Simulation summary

TaNi in P4/mmm
functional: r2SCAN+rVV10
unit cell volume (2 atoms): 27.79 Å³

half-Heusler ZrNiGe in F-43m
functional: r²SCAN
unit cell volume (12 atoms): 200.8 Å³
volume per atom: 16.73 Å³

Zr3Cu4Ge4 in Immm
functional: r²SCAN
unit cell volume (Z = 2): 345.6 Å³

silver thiophosphate in Pmn2_1
functional: r2SCAN+rVV10
unit cell volume: 333.4 Å³
number of atoms in the cell: 16

D03 Mg3La
functional: r²SCAN
unit cell volume (Z = 4): 419.9 Å³

LaPaO4 in I41/amd
functional: r²SCAN
unit cell volume (Z = 4): 336.7 Å³

BiInSb2S6 in Cm
functional: vdW-DF3-opt1
unit cell volume (20 atoms): 480.5 Å³

cubic cesium tantalate
functional: DFT-LDA
unit cell volume: 66.89 Å³
number of formula units Z: 1

TaRu2P in Cmcm
functional: r²SCAN
unit cell volume (16 atoms): 225.3 Å³

AgCuSnBi in Pmm2
functional: PET-OMat-S (machine-learned potential)
unit cell volume: 184.5 Å³
number of formula units Z: 2

B20 PdAl
functional: GGA-PBEsol
unit cell volume: 114.1 Å³
number of atoms in the cell: 8
volume per atom: 14.26 Å³

B4P2AsSb in P3m1
functional: r²SCAN
unit cell volume (8 atoms): 109.9 Å³

MoReSe2Te2 in P-6m2
functional: rev-vdW-DF2
unit cell volume (6 atoms): 138.8 Å³

YCo4In in F-43m
functional: r²SCAN
unit cell volume: 355.9 Å³
number of formula units Z: 4

In2BP3O12 in P6_3/m
functional: MS2
unit cell volume: 451.8 Å³
number of atoms in the cell: 36

Si8Ge3C5 in I-4m2
functional: MACE-MPA-0 (machine-learned potential)
unit cell volume: 445.7 Å³
number of formula units Z: 2
volume per atom: 13.93 Å³

Ti3MoNi2 in P4/mmm
functional: EAM (force field)
remark: doubtful: it relaxed to a cell whose proportions differ from the given one's by over 8%
unit cell volume: 90.36 Å³
number of atoms in the cell: 6
volume per atom: 15.06 Å³

NbCu4 in I4/m
functional: PET-OMat-S (machine-learned potential)
unit cell volume: 132.1 Å³
number of formula units Z: 2

Sr2RuGa in R3m
functional: rev-vdW-DF2
unit cell volume (hexagonal axes, 12 atoms): 391.3 Å³
volume per atom: 32.61 Å³

CaGaNO in Pca2_1
functional: HSE
unit cell volume (16 atoms): 224.1 Å³
volume per atom: 14.00 Å³

Ag2Ta2Se5 in P21/m
functional: r2SCAN+rVV10
unit cell volume: 387.7 Å³
number of atoms in the cell: 18

In5GaAs2P4 in Pm
functional: DFT-LDA
unit cell volume (Z = 1): 297.1 Å³

Sc6Ru3Zn3BC2 in C2/m
functional: PET-OMat-S (machine-learned potential)
unit cell volume (30 atoms): 492.0 Å³

NaInSe2 in R-3m
functional: PBE0
unit cell volume (hexagonal axes, 12 atoms): 289.0 Å³